Simulation summary

* Al₂CuRu₃ (space group No. 156): PET-OMAD-S (machine-learned potential) unit cell volume (Z = 1) 81.42 Å³
* Ag₅Au₄In₃ (space group No. 156): PET-OMat-S (machine-learned potential) volume of the conventional unit cell (Z = 1) 227.9 Å³
* chromium disulfide (CrS₂) (space group No. 227): LDA conventional cell volume (48 atoms) 778.2 Å³
* HfN₂Sc₂ (space group No. 71): AM05 volume of the unit cell 136.4 Å³, number of atoms in the cell 10
* La5Ni3Ga2Si3IF (space group R3m): r²SCAN+rVV10 volume of the unit cell (hexagonal axes) 1012 Å³, number of atoms in the cell 45
* AlCu₄Sc (space group No. 216): WC cell volume 323.8 Å³, number of atoms in the cell 24
* BBrO (space group No. 76): r2SCAN unit cell volume 280.4 Å³, number of atoms in the cell 12, volume per atom 23.37 Å³
* S₂SnZn (space group No. 187): optB88-vdW unit cell volume (Z = 2) 225.7 Å³, volume per atom 28.21 Å³
* FNa₃Te (space group No. 221): PBEsol unit cell volume (Z = 1) 101.6 Å³, volume per atom 20.32 Å³
* Cu₃MoO₆ (space group No. 205): r²SCAN+U cell volume V 936.8 Å³, number of atoms in the cell 80
* MgNSn₃ (space group No. 221): r2SCAN unit cell volume 108.8 Å³, number of formula units Z 1
* Al2SeSCl2 (space group Pm): PET-MAD-S 1.6+D3(BJ) (machine-learned potential) volume of the unit cell (Z = 1) 146.4 Å³
* BaBr₆CaCs₂ (space group No. 59): r²SCAN+rVV10 conventional cell volume 839.4 Å³, number of atoms in the cell 20
* tetragonal lanthanum vanadate: r²SCAN+D3 volume of the conventional unit cell (Z = 4) 361.7 Å³
* AlCe₃S₇Zn (space group No. 173): r2SCAN volume of the unit cell (Z = 2) 547.0 Å³
* smithsonite (zinc carbonate) (space group No. 167): RPBE cell volume V (hexagonal axes, Z = 6) 305.2 Å³, volume per atom 10.17 Å³
* CoFe₈PdPt₆ (space group No. 2): PBEsol cell volume V (16 atoms) 209.2 Å³
* HfSn3S4Se4 (space group Cm): MACE-MPA-0+D3(BJ) (machine-learned potential) cell volume V (24 atoms) 565.1 Å³, volume per atom 23.55 Å³
* C₂Sc₃ (space group No. 166): PET-OMat-S (machine-learned potential) cell volume V (hexagonal axes) 249.9 Å³, number of formula units Z 3, volume per atom 16.66 Å³
* Ga₂MgO₆Ti (space group No. 146): r2SCAN volume of the unit cell (hexagonal axes) 297.6 Å³, number of atoms in the cell 30
* CeCu₂GdO₂Se₂ (space group No. 99): r2SCAN unit-cell volume 137.5 Å³, number of atoms in the cell 8
* Ag2SnAs2 (space group P-3m1): r2SCAN volume of the conventional unit cell 107.7 Å³, number of atoms in the cell 5
* Hf₂Se₃ (space group No. 9): r²SCAN+rVV10 cell volume (Z = 8) 888.8 Å³
* Br₅Cs₃Na₂ (space group No. 139): PBEsol volume of the conventional unit cell 795.0 Å³, number of formula units Z 2
* AsGaInN (space group No. 31): PBEsol unit cell volume (8 atoms) 148.9 Å³, volume per atom 18.62 Å³
* Al₂AsB₆P₂Sb₅ (space group No. 8): r2SCAN unit-cell volume (32 atoms) 586.3 Å³
* InO₃Sn (space group No. 162): r²SCAN+rVV10 unit cell volume (10 atoms) 170.4 Å³, volume per atom 17.04 Å³
* Al₁₀Mn₂Sc (space group No. 63): r2SCAN unit cell volume 814.3 Å³, number of atoms in the cell 52
* Ca₃STe₂ (space group No. 139): PBEsol+D3(BJ) cell volume V (Z = 2) 325.4 Å³, volume per atom 27.12 Å³
* InSr₇ (space group No. 63): r2SCAN volume of the unit cell (32 atoms) 1621 Å³
* Al5P2As3 (space group R3m): GFN1-xTB (tight binding) cell volume V (hexagonal axes, 30 atoms) 644.5 Å³, volume per atom 21.48 Å³
* NiPaSi (space group No. 187): r2SCAN cell volume V 52.74 Å³, number of formula units Z 1, volume per atom 17.58 Å³